{"compound": "C1 Ge1 Mg1 Sc2", "space_group": "P4/mmm, no. 123", "method": "DFT-r2SCAN", "2p orbital population per C atom (occupied states)": 3.8, "band center ε_2p − E_F of occupied C states [eV]": -2.56}
{"compound": "K2 O4 Rb1 Tc1", "space_group": "I-42m, no. 121", "method": "DFT-r2SCAN", "2p orbital population per O atom (occupied states)": 4.9, "oxygen 2p band centre (filled states only, valence band top at zero) [eV]": -4.01}
{"compound": "Ba6 Pd1 Sb2", "space_group": "P-62m, no. 189", "method": "r2SCAN+rVV10", "5p orbital population per Sb atom (occupied states)": 4.9, "band center ε_5p − E_F of occupied Sb states [eV]": -2.32}
{"compound": "Ga1 Pd1 Rh1 Zn1", "space_group": "F-43m, no. 216", "method": "DFT-r2SCAN", "4s orbital population per Ga atom (occupied states)": 1.2, "band center ε_4s − E_F of occupied Ga states [eV]": -7.81, "4p orbital population per Ga atom (occupied states)": 2.4, "band center ε_4p − E_F of occupied Ga states [eV]": -4.42}
{"compound": "Al4 Fe2 O18 Si5", "space_group": "Cccm, no. 66", "method": "r2SCAN+U", "2p orbital population per O atom (occupied states)": 5.2, "oxygen 2p band centre (filled states only, valence band top at zero) [eV]": -4.38}
{"compound": "Dion–Jacobson RbCa2Ta3O10", "method": "DFT-r2SCAN", "4p orbital population per Rb atom (occupied states)": 6.0, "rubidium 4p band centre (filled states only, valence band top at zero) [eV]": -8.82, "5d orbital population per Ta atom (occupied states)": 2.4, "tantalum 5d band centre (filled states only, valence band top at zero) [eV]": -3.72, "2p orbital population per O atom (occupied states)": 5.0, "oxygen 2p band centre (filled states only, valence band top at zero) [eV]": -2.31}
{"compound": "Ca2FeNi3Ge4", "space_group": "P-4m2", "method": "DFT-r2SCAN", "4p orbital population per Ge atom (occupied states)": 3.3, "band center ε_4p − E_F of occupied Ge states [eV]": -3.22}
{"compound": "Al1 Ba3 O1", "space_group": "Pm-3m, no. 221", "method": "r2SCAN+rVV10", "5p orbital population per Ba atom (occupied states)": 5.9, "band center ε_5p − E_F of occupied Ba states [eV]": -13.92, "3p orbital population per Al atom (occupied states)": 3.2, "band center ε_3p − E_F of occupied Al states [eV]": -0.58, "2p orbital population per O atom (occupied states)": 5.3, "band center ε_2p − E_F of occupied O states [eV]": -3.64}
{"compound": "Au1 In4 Pt2", "space_group": "R-3m, no. 166", "method": "DFT-r2SCAN", "5p orbital population per In atom (occupied states)": 1.9, "band center ε_5p − E_F of occupied In states [eV]": -3.58}
{"compound": "La3 Mn2 N5", "space_group": "Immm, no. 71", "method": "DFT-r2SCAN", "2p orbital population per N atom (occupied states)": 4.1, "band center ε_2p − E_F of occupied N states [eV]": -2.29}
{"compound": "Bi1 Ga1 Sr4", "space_group": "C2/c, no. 15", "method": "DFT-r2SCAN", "4s orbital population per Ga atom (occupied states)": 1.7, "band center ε_4s − E_F of occupied Ga states [eV]": -5.55, "4p orbital population per Ga atom (occupied states)": 3.5, "band center ε_4p − E_F of occupied Ga states [eV]": -0.81, "6s orbital population per Bi atom (occupied states)": 1.9, "band center ε_6s − E_F of occupied Bi states [eV]": -10.74}
{"compound": "Ti6Co2Zn", "space_group": "Immm", "method": "DFT-r2SCAN", "3d orbital population per Ti atom (occupied states)": 2.9, "band center ε_3d − E_F of occupied Ti states [eV]": -1.59, "3d orbital population per Co atom (occupied states)": 7.9, "band center ε_3d − E_F of occupied Co states [eV]": -2.31, "3d orbital population per Zn atom (occupied states)": 9.9, "band center ε_3d − E_F of occupied Zn states [eV]": -7.20}
{"compound": "Ge3 Nb5", "space_group": "P6_3/mcm, no. 193", "method": "DFT-r2SCAN", "4d orbital population per Nb atom (occupied states)": 4.3, "band center ε_4d − E_F of occupied Nb states [eV]": -2.35, "4s orbital population per Ge atom (occupied states)": 1.2, "band center ε_4s − E_F of occupied Ge states [eV]": -9.60, "4p orbital population per Ge atom (occupied states)": 2.8, "band center ε_4p − E_F of occupied Ge states [eV]": -3.63}
{"compound": "La6 Pt13 Zn4", "space_group": "Im-3m, no. 229", "method": "DFT-r2SCAN", "5d orbital population per La atom (occupied states)": 2.2, "band center ε_5d − E_F of occupied La states [eV]": -3.23, "4f orbital population per La atom (occupied states)": 0.2, "band center ε_4f − E_F of occupied La states [eV]": -2.73, "5d orbital population per Pt atom (occupied states)": 9.0, "band center ε_5d − E_F of occupied Pt states [eV]": -3.25}
{"compound": "Al1 Au1 Cu1 Ti1", "space_group": "F-43m, no. 216", "method": "DFT-r2SCAN", "3p orbital population per Al atom (occupied states)": 2.8, "band center ε_3p − E_F of occupied Al states [eV]": -4.03}
{"compound": "Sb1 Se2 Sn1 Te1", "space_group": "P2_1/m, no. 11", "method": "r2SCAN+rVV10", "5s orbital population per Te atom (occupied states)": 1.9, "band center ε_5s − E_F of occupied Te states [eV]": -11.14, "5p orbital population per Te atom (occupied states)": 4.3, "band center ε_5p − E_F of occupied Te states [eV]": -2.60, "4p orbital population per Se atom (occupied states)": 4.4, "band center ε_4p − E_F of occupied Se states [eV]": -3.00}
{"compound": "Ba2 Ge2 In1", "space_group": "C2/m, no. 12", "method": "DFT-r2SCAN", "4s orbital population per Ge atom (occupied states)": 1.5, "band center ε_4s − E_F of occupied Ge states [eV]": -8.06, "4p orbital population per Ge atom (occupied states)": 3.3, "band center ε_4p − E_F of occupied Ge states [eV]": -2.03}
{"compound": "ordered Mg0.5Cd0.5In2Se4", "space_group": "R3m, no. 160", "method": "r2SCAN+rVV10", "4d orbital population per Cd atom (occupied states)": 10, "cadmium 4d band centre (filled states only, valence band top at zero) [eV]": -7.83, "5s orbital population per In atom (occupied states)": 1.0, "indium 5s band centre (filled states only, valence band top at zero) [eV]": -5.68, "5p orbital population per In atom (occupied states)": 1.6, "4p orbital population per Se atom (occupied states)": 4.7}
{"compound": "V3 W2", "space_group": "C2/m, no. 12", "method": "DFT-r2SCAN", "3d orbital population per V atom (occupied states)": 3.9, "band center ε_3d − E_F of occupied V states [eV]": -1.47, "5d orbital population per W atom (occupied states)": 5.1, "band center ε_5d − E_F of occupied W states [eV]": -2.28}
{"compound": "Hf3NiPd3As4", "space_group": "Pm", "method": "DFT-r2SCAN", "5d orbital population per Hf atom (occupied states)": 3.1, "band center ε_5d − E_F of occupied Hf states [eV]": -3.29, "3d orbital population per Ni atom (occupied states)": 8.9, "band center ε_3d − E_F of occupied Ni states [eV]": -2.08, "4d orbital population per Pd atom (occupied states)": 9.2, "band center ε_4d − E_F of occupied Pd states [eV]": -3.82}
{"compound": "Au4 La2 Sn1 Zn1", "space_group": "P-3m1, no. 164", "method": "DFT-r2SCAN", "5d orbital population per La atom (occupied states)": 2.3, "band center ε_5d − E_F of occupied La states [eV]": -2.75, "4f orbital population per La atom (occupied states)": 0.2, "band center ε_4f − E_F of occupied La states [eV]": -2.40, "5d orbital population per Au atom (occupied states)": 9.6, "band center ε_5d − E_F of occupied Au states [eV]": -4.74}
{"compound": "Am1 O8 Rb1 W2", "space_group": "C2/c, no. 15", "method": "DFT-r2SCAN", "5d orbital population per W atom (occupied states)": 3.1, "tungsten 5d band centre (filled states only, valence band top at zero) [eV]": -5.65, "2p orbital population per O atom (occupied states)": 4.8, "oxygen 2p band centre (filled states only, valence band top at zero) [eV]": -3.95}
{"compound": "Tb7RhI12", "space_group": "R-3", "method": "r2SCAN+rVV10", "5d orbital population per Tb atom (occupied states)": 2.0, "4d orbital population per Rh atom (occupied states)": 8.0, "rhodium 4d band centre (filled states only, valence band top at zero) [eV]": -2.98, "5p orbital population per I atom (occupied states)": 5.3, "iodine 5p band centre (filled states only, valence band top at zero) [eV]": -4.46}
{"compound": "O12 Rb2 Si4 U1", "space_group": "P-1, no. 2", "method": "DFT-r2SCAN", "3p orbital population per Si atom (occupied states)": 0.9, "silicon 3p band centre (filled states only, valence band top at zero) [eV]": -4.95, "2p orbital population per O atom (occupied states)": 5.0, "oxygen 2p band centre (filled states only, valence band top at zero) [eV]": -2.73}